First-principles data

| formula | space group | system | method | remark | result |
|---|---|---|---|---|---|
| MgCd2Sn3O6 | P1 | - | optB88-vdW | - | calculated widest gap near the Fermi level 1.481 eV; calculated gap between filled and empty levels 1.481 eV |
| BaBi2B4O10 | P21/c | (001) face, top layer O, then BO3, BiO, BaBi, O, B, 2 B, O, O, 2 O, 2 O, O, O, 2 B, B, O and BaBi2O | r2SCAN | - | surface energy 0.31 J/m2 |
| MgPt3S8 | R-3m | - | HSE06+D3(BJ) | - | calculated band gap 0.00 eV |
| Cs2CuAuBr6 | I4/mmm | - | PBEsol | doubtful | static permittivity 18.0 |
| EuMg5 | Cmmm | - | HSE06 | not the ground state | net moment 1.21 μB/atom |
| TlMnScF6 | P312 | - | r2SCAN+U | - | site moments (Mn) 4.28 μB |
| Mg3HgTe4 | P-43m | Hg vacancy, in the growth that favours it most | r2SCAN+rVV10 with HSE06 band edges | - | formation energy with Fermi level in mid gap 1.77 eV |
| Sr2MgZn3Al4 | P-4m2 | - | r2SCAN | - | states at the Fermi level per eV per atom of its element (Sr 4d) 0.52; states at the Fermi level per eV per atom of its element (Zn 3d) 0.013; states at the Fermi level per eV per atom of its element (Al 3p) 0.59 |
| Ruddlesden–Popper Li2SrNb2O7 | I4/mmm | - | r2SCAN+SOC | - | valence spin splitting 0.00 meV; valence spin splitting coefficient α 0.00 eV Å; conduction spin splitting 0.00 meV; conduction spin splitting coefficient α 0.00 eV Å |
| Sr2CaO3 | P-3m1 | at a temperature of 600 K | r2SCAN | - | lattice thermal conductivity 3.6 W/(m K); isotopically pure lattice thermal conductivity 3.6 W/(m K); lattice thermal conductivity in 100 nm grains 2.8 W/(m K); lattice thermal diffusivity 1.4 mm²/s; isochoric heat capacity 2.50 MJ/(m³ K); heat capacity weighted anharmonic linewidth percent of frequency 6.4 |
| BaSr2ZrO5 | Immm | holes | HSE06+SOC | - | Seebeck coefficient at 900 K (doping 1e+18 per cm³) 841 μV/K; Seebeck coefficient at 900 K (doping 1e+19 per cm³) 643 μV/K; Seebeck coefficient at 900 K (doping 1e+20 per cm³) 444 μV/K; Seebeck coefficient at 900 K (doping 1e+21 per cm³) 246 μV/K |
| ZrNbAlC | P-6m2 | (11-20) face, 6.3 Å thick film | SOGGA | doubtful: it includes the strain energy of another functional's geometry | surface energy 2.54 J/m2 |